r²SCAN+rVV10 predicts that PbI<sub>2</sub> [#160] has a unit cell volume (hexagonal axes) of 755.5 Å³ and a number of formula units Z of 6.

r2SCAN gives Ti<sub>3</sub>Pt<sub>4</sub>As<sub>4</sub> [#215] a volume of the conventional unit cell (11 atoms) of 208.1 Å³ and a volume per atom of 18.92 Å³.

r²SCAN+rVV10 gives CaCuIn<sub>3</sub> [#51] a cell volume V (20 atoms) of 445.6 Å³.

r2SCAN predicts that La3Rh2Ga4 [C2/m] has a unit-cell volume of 402.8 Å³ and a number of atoms in the cell of 18.

optPBE-vdW gives Rb<sub>2</sub>InScS<sub>4</sub> [#10] a unit-cell volume of 204.1 Å³, a number of formula units Z of 1 and a volume per atom of 25.51 Å³.

PBEsol gives SmTlTe<sub>2</sub> [#166] a volume of the conventional unit cell (hexagonal axes) of 408.5 Å³ and a number of formula units Z of 3.

r²SCAN+rVV10 gives VFePt<sub>2</sub> [#123] (remark: doubtful) a cell volume V of 55.88 Å³, a number of formula units Z of 1 and a volume per atom of 13.97 Å³.

r2SCAN predicts that Ca<sub>2</sub>Pd<sub>3</sub>Ge<sub>2</sub> [#12] has a volume of the conventional unit cell of 274.3 Å³ and a number of atoms in the cell of 14.

EAM (force field) gives CuZr2 [C2/m] a cell volume V (Z = 4) of 234.0 Å³ and a volume per atom of 19.50 Å³.

PET-OMAD-S (machine-learned potential) predicts that In<sub>2</sub>NP [#31] has a cell volume V of 158.8 Å³ and a number of formula units Z of 2.

r²SCAN+rVV10 predicts that C<sub>9</sub>H<sub>13</sub>N<sub>5</sub>O<sub>5</sub> [#4] has a unit-cell volume (64 atoms) of 554.2 Å³.

r²SCAN+rVV10 predicts that Ni<sub>3</sub>Ge [#194] has a cell volume (Z = 2) of 87.39 Å³.

B3LYP gives greenockite (CdS) a volume of the unit cell (4 atoms) of 106.5 Å³.

r2SCAN predicts that Sr<sub>2</sub>MgN<sub>2</sub> [#139] has a cell volume (10 atoms) of 201.3 Å³.

PBEsol predicts that Rh<sub>2</sub>Au<sub>2</sub>Hg<sub>2</sub>Cd<sub>3</sub> [#65] has a unit-cell volume of 321.1 Å³ and a number of atoms in the cell of 18.

r2SCAN predicts that BaPd<sub>4</sub>Sn<sub>12</sub> [#204] has a unit cell volume of 860.5 Å³ and a number of formula units Z of 2.

r²SCAN+rVV10 gives LaCF [#12] a cell volume of 196.4 Å³ and a number of formula units Z of 4.

r²SCAN+U predicts that Cu3ScO6 [Cmmm] has a unit cell volume of 203.4 Å³ and a number of formula units Z of 2.

r2SCAN gives HfLi2Ag2Hg [Cm] a volume of the conventional unit cell of 216.3 Å³, a number of atoms in the cell of 12 and a volume per atom of 18.02 Å³.

PBEsol gives MgZn<sub>2</sub>O<sub>3</sub> [#139] a unit cell volume of 115.2 Å³ and a number of formula units Z of 2.

r2SCAN gives Sr<sub>2</sub>Ag<sub>2</sub>In<sub>3</sub> [#12] a unit cell volume of 377.9 Å³ and a number of formula units Z of 2.

PET-MAD-S 1.6 (machine-learned potential) gives Ti<sub>4</sub>C [#221] a cell volume V of 75.09 Å³ and a number of atoms in the cell of 5.

r2SCAN predicts that BaAl<sub>4</sub> [#139] has a unit-cell volume (10 atoms) of 236.4 Å³.

PBE gives H<sub>4</sub>NF-I a volume of the unit cell (Z = 2) of 123.5 Å³.

r²SCAN+U predicts that NaFe<sub>4</sub>In<sub>2</sub>SbO<sub>12</sub> [#14] has a cell volume (40 atoms) of 468.8 Å³.

r²SCAN+rVV10 gives HfP2Se7 [C2/m] a unit cell volume of 1046 Å³ and a number of formula units Z of 4.

optB88-vdW gives Ti2CN4 [P-3m1] a unit cell volume of 74.78 Å³ and a number of formula units Z of 1.

r2SCAN gives Sr<sub>2</sub>WAgO<sub>6</sub> [#12] a volume of the conventional unit cell of 277.1 Å³ and a number of atoms in the cell of 20.

r2SCAN predicts that ScCu<sub>2</sub>As<sub>2</sub> [#164] has a unit cell volume (5 atoms) of 85.55 Å³.

PBEsol predicts that ordered Ge<sub>0.75</sub>Sn<sub>0.25</sub> [#187] has a unit cell volume (8 atoms) of 205.7 Å³.

PBEsol predicts that In2GaP2As [Imm2] has a unit cell volume (Z = 2) of 292.8 Å³.

WC gives NaLiTeF6 [P312] a unit-cell volume of 123.9 Å³ and a number of formula units Z of 1.